First-principles data

Within HSE06+D3, argon (Pm3̄n, cubic) is found to have a density ρ of 1.466 g/cm3. Experiment gives Ar (fcc, Fm-3m) a density of 1.771 g/cm³ (0 K). AlCu₄ (P2₁3, cubic) was studied in r2SCAN, where its density ρ equals 7.66 g/cm3, its E_hull (compound itself excluded from the hull) equals 39 meV/atom, its atomization energy per atom equals 3.96 eV/atom and its N(EF) equals 0.26 per eV per atom. Within r2SCAN, SbGaPAs (R3m, rhombohedral) is found to have a density ρ of 4.367 g/cm3, an average distance from each atom to its closest neighbor of 2.486 angstrom, a cell length a of 3.894 angstrom, a c-axis lattice parameter of 51.67 angstrom and a ⟨dNN⟩ (Sb site, 4-fold coordination) of 2.964 angstrom. Within r2SCAN, Mn₂Ge (Pnma, orthorhombic) is found to have a density ρ of 6.74 g/cm3, an E_hull (compound itself excluded from the hull) of 13 meV/atom, an atomization energy per atom of 3.61 eV/atom and a N(EF) of 0.61 per eV per atom.